| Crystal | Functional | Result |
|---|---|---|
| tetragonal Ca2ZnN2(001) with a tetragonal SnO(001) overlayer | r2SCAN+rVV10 with HSE06 band edges | valence band lineup (SnO measured from Ca2ZnN2) -0.157 eV; conduction band lineup (SnO measured from Ca2ZnN2) -1.51 eV |
| cubic BaSnO3(100) with a tetragonal BaHI(001) overlayer | r2SCAN+rVV10 with HSE06 band edges | valence band lineup (BaHI measured from BaSnO3) 0.582 eV; conduction band lineup (BaHI measured from BaSnO3) 1.49 eV |
| cubic MgSe(100) with an orthorhombic In4Se3(010) overlayer | r2SCAN+rVV10 with HSE06 band edges | valence band lineup (In4Se3 measured from MgSe) 0.87 eV; conduction band lineup (In4Se3 measured from MgSe) -1.05 eV |
| P-3m1 SrMg2Bi2(0001) on R-3m Sb2Te3(0001) | r2SCAN+rVV10 with HSE06 band edges | valence band lineup (SrMg2Bi2 measured from Sb2Te3) 0.864 eV; conduction band lineup (SrMg2Bi2 measured from Sb2Te3) 1.22 eV |
| cubic GaP(110) with an orthorhombic SrH2(100) overlayer | r2SCAN+rVV10 with HSE06 band edges | valence band lineup (SrH2 measured from GaP) -1.74 eV; conduction band lineup (SrH2 measured from GaP) 0.261 eV |
| tetragonal BiOBr(001) with a triclinic CaGe2O5(010) overlayer | r2SCAN+rVV10 with HSE06 band edges | valence band lineup (CaGe2O5 measured from BiOBr) -1.56 eV |
| rhombohedral LaAlO3(10-14) with an orthorhombic PtO2(010) overlayer | r2SCAN+rVV10 with HSE06 band edges | valence band lineup (PtO2 measured from LaAlO3) 1.36 eV; conduction band lineup (PtO2 measured from LaAlO3) -1.77 eV |
| cuprite Cu2O(110) with a defect chalcopyrite ZnIn2Te4(001) overlayer, coincidence cell 2 | r2SCAN+rVV10 with HSE06 band edges | valence band lineup (ZnIn2Te4 measured from Cu2O) 0.391 eV; conduction band lineup (ZnIn2Te4 measured from Cu2O) -0.115 eV |